Calculated properties

According to optB88-vdW, Heusler Ru₂HfSn has a conventional cell volume (Z = 4) of 266.9 Å³ and a volume per atom of 16.68 Å³.